Simulation summary

Crystal  Space group  Functional  Remark  Result
AgAlSe2  Pna21  r2SCAN+rVV10  -  total spin moment 0.00 μB/formula unit
RuOF₂  C2/c, no. 15  r2SCAN meta-GGA  -  magnetic moment 0.00 μB/formula unit
Al₃Si  Pm-3m, no. 221  r2SCAN meta-GGA  -  magnetic moment 0.00 μB/formula unit
B2 NiMn  -  r2SCAN meta-GGA  -  total magnetic moment 4.74 μB/formula unit
LuFeTe₃  Pm-3m, no. 221  DFT-LDA  doubtful; another spin order may be lower  net moment per formula unit 1.64 μB
AcN  P6₃mc, no. 186  r2SCAN+rVV10  -  total magnetic moment 0.00 μB/formula unit
Rh₂Si  Pnma, no. 62  DFT-LDA  -  magnetic moment per formula unit 0.00 μB
TiWCo2Si4  P2/m  r2SCAN meta-GGA  another spin order may be lower  total magnetic moment per formula unit 1.11 μB
MgZr2Ni2  P4/mbm  r2SCAN meta-GGA  -  magnetic moment per formula unit 0.00 μB
NaBa3Sc2InAs2O5  I-4m2  r2SCAN meta-GGA  -  total spin moment 0.00 μB/formula unit
Hf₇Ti₄N₁₂  R-3m, no. 166  r2SCAN meta-GGA  -  magnetic moment 0.00 μB/formula unit
MnNiSe₂  P-3m1, no. 164  TM  doubtful  magnetic moment 3.00 μB/formula unit
La₃Ti₂Ge₂Si₂N₁₁  P4₂bc, no. 106  r2SCAN meta-GGA  -  total spin moment per formula unit 0.00 μB
Mn₂FeNi₅  Pmmm, no. 47  DFT (PBE)  another spin order may be lower  total magnetic moment 10.75 μB per formula unit
Ru₃Si  P4/mmm, no. 123  r2SCAN meta-GGA  -  magnetic moment 0.00 μB/formula unit
RbCdNiF₆  Imma, no. 74  r2SCAN meta-GGA  -  total magnetic moment 0.00 μB/formula unit
FeGaO₃  P2₁/m, no. 11  r2SCAN+U  -  net moment per formula unit 0.00 μB
La₄O₄S₃  Amm2, no. 38  HSE06 hybrid DFT  -  total magnetic moment 0.00 μB per formula unit
Zr2Rh5Si3  Cmc21  r2SCAN meta-GGA  -  net magnetic moment 0.00 μB/formula unit
BaSi₂B₂O₈  Pnma, no. 62  r2SCAN meta-GGA  -  magnetic moment 0.00 μB/formula unit
Mn3CuN  R-3m  r2SCAN meta-GGA  not the ground state  magnetic moment 9.79 μB/formula unit
As₂Te₂S  R-3m, no. 166  optB86b-vdW  -  magnetic moment 0.00 μB per formula unit
Cs₂Na₃Sc₁₅In₁₂Te₃₂  R-3m, no. 166  r2SCAN+rVV10  -  magnetic moment 0.00 μB/formula unit
FeNiB2  Amm2  WC  other calculations of this phase find no net moment  magnetic moment per formula unit 1.17 μB
Fe₂PtAl₃  P4/mmm, no. 123  r2SCAN+SOC  -  magnetic moment 0.25 μB/formula unit
LiCd₂FeTe₄  Pm, no. 6  r2SCAN+rVV10  -  magnetic moment 0.00 μB/formula unit
YPtBi  F-43m, no. 216  r2SCAN meta-GGA  -  net magnetic moment 0.00 μB/formula unit
AgZn₂GaSe₄  I-4, no. 82  r2SCAN meta-GGA  -  magnetic moment 0.00 μB/formula unit
Li₂(IO₃)₂(O₂)  P1, no. 1  DFT (PBEsol)  the magnetic order is undecided  magnetic moment per formula unit 1.00 μB
L12 ScPt3  Pm-3m  B3LYP  -  total magnetic moment 0.26 μB/formula unit
PbSnMo₂S₆  Pc, no. 7  r2SCAN meta-GGA  -  net moment m per formula unit 0.00 μ_B
AuIn3Te5  C222  r2SCAN+rVV10  -  total magnetic moment 0.00 μB/formula unit